Simulation summary

r²SCAN run on BaY2ZnO5 (Pnma) finished: specific heat at 300 K = 0.418 J/(g K)